With PBEsol+DMFT, we obtain for CoNi7 [Fm-3m] (-1.5% biaxial strain in the (001) plane) a maximum long-time d-shell magnetic moment in the paramagnetic phase of 1.312 μB, a maximum short-time (τ = 0) d-shell moment of 1.767 μB and a mass enhancement factor of 2.405.
Calculations on Sc2Ti2Ir3 [R-3m] with PBEsol+DMFT yield a maximum long-time d-shell magnetic moment in the paramagnetic phase of 0.016 μB, a maximum short-time (τ = 0) d-shell moment of 1.557 μB and a mass enhancement factor of 1.054.
Calculations on Ti3In2 [R-3m] with PBEsol+DMFT yield a maximum long-time d-shell magnetic moment in the paramagnetic phase of 0.496 μB, a maximum short-time (τ = 0) d-shell moment of 1.721 μB and a mass enhancement factor of 1.441.
Calculations on Mn3FeRh2 [P4/mmm, #123] with PBEsol+DMFT yield a maximum long-time d-shell magnetic moment in the paramagnetic phase of 3.789 μB and a maximum short-time (τ = 0) d-shell moment of 3.917 μB.